{"formula": "CsRbKCrF6", "sg": "#216", "xc": "HSE", "remark": "another spin order may be lower", "magnetic moment [μB/formula unit]": 3.0}
{"formula": "Mn-Fe compound MnFe", "sg": "#221", "xc": "r²SCAN", "total magnetic moment [μB per formula unit]": 0.00}
{"formula": "AgCu2MnSe4 (silver copper manganese selenide)", "sg": "#40", "xc": "OFR2", "remark": "another spin order may be lower", "net magnetic moment [μB/formula unit]": 2.34}
{"formula": "AgCdSb2O7", "sg": "#74", "xc": "r²SCAN", "total magnetic moment [μB per formula unit]": 0.00}
{"formula": "Ta2FeCoSnSb", "sg": "#160", "xc": "r²SCAN+rVV10", "magnetic moment [μB/formula unit]": 0.00}
{"formula": "Cr2TiO5 (chromium titanium oxide)", "sg": "#15", "xc": "r²SCAN+U", "magnetic moment [μB/formula unit]": 0.00}
{"formula": "Cs3AuSi4", "sg": "Pmmn", "xc": "r²SCAN", "magnetic moment [μB/formula unit]": 0.00}
{"formula": "β-manganese monoboride", "xc": "optB88-vdW", "magnetic moment per formula unit [μB]": 1.82}
{"formula": "RbY10O10", "sg": "I4/mmm", "xc": "r²SCAN+rVV10", "magnetic moment [μB per formula unit]": 0.00}
{"formula": "KMnOSe", "sg": "#129", "xc": "PBEsol+U+SOC", "remark": "not the ground state", "net magnetic moment per f.u. [μB]": 3.99}
{"formula": "Zn2Ru5Se10S2", "sg": "#29", "xc": "r²SCAN", "magnetic moment [μB/formula unit]": 0.00}
{"formula": "Pr2TaNbO8", "sg": "C2", "xc": "HSE", "remark": "4f moments left out", "total spin moment [μB per formula unit]": 0.00}
{"formula": "Co3NiPd2", "sg": "Pm", "xc": "r²SCAN", "net magnetic moment [μB per formula unit]": 7.29}
{"formula": "Al2SeO6", "sg": "#58", "xc": "HSE", "magnetic moment [μB/formula unit]": 0.00}
{"formula": "PbScS3 (lead scandium sulfide)", "sg": "#148", "xc": "r²SCAN", "magnetic moment [μB per formula unit]": 0.00}
{"formula": "Sc-Fe-Hg compound Sc6Fe2Hg", "sg": "#71", "xc": "r²SCAN", "net moment [μB/formula unit]": 0.92}